Calculated properties

Sr3SnS (Pnma) by r2SCAN+rVV10 → volume of the unit cell 701.6 Å³, number of atoms in the cell 20
ordered Cd0.2Zn0.8O (I-4) by GGA-PBEsol → unit cell volume 252.1 Å³, number of atoms in the cell 20, volume per atom 12.61 Å³
PdPbBi (P213) by r2SCAN+rVV10 → cell volume V (12 atoms) 306.4 Å³, volume per atom 25.53 Å³
LuSbO4 (I41/amd) by HSE → cell volume V 342.7 Å³, number of atoms in the cell 24, volume per atom 14.28 Å³
AgLa (Pm-3m) by r²SCAN → cell volume V (Z = 1) 55.57 Å³
Sc2S3 (P-3m1) by PET-MAD-S 1.6+D3(BJ) (machine-learned potential) → unit cell volume 106.3 Å³, number of atoms in the cell 5
fcc gold by optB86b-vdW → unit cell volume (4 atoms) 69.93 Å³, volume per atom 17.48 Å³
TaAl2 (Cmmm) by AM05 → conventional cell volume (12 atoms) 189.4 Å³, volume per atom 15.78 Å³
ZrS2 (P21/m) by HSE → cell volume (Z = 2) 121.5 Å³
LiCdBi (F-43m) by r2SCAN+D4 → unit-cell volume (12 atoms) 312.2 Å³
GaIn4P2As3 (Imm2) by SOGGA → volume of the conventional unit cell (20 atoms) 512.6 Å³
Pd4NiAu (P4/mmm) by GGA-PBEsol → cell volume 85.91 Å³, number of atoms in the cell 6
Cd5Hg2Se2Te5 (R3m) by Stillinger-Weber (force field) → conventional cell volume (hexagonal axes) 1348 Å³, number of atoms in the cell 42
zinc-blende gallium(III) nitride (F-43m) by GGA-PBE → cell volume V 95.23 Å³, number of formula units Z 4, volume per atom 11.90 Å³
Ta3Ru3Cu4 (P3m1) by r²SCAN → cell volume 144.4 Å³, number of formula units Z 1
NaWO2(PO4) (P21/c) by r²SCAN → cell volume (Z = 8) 915.8 Å³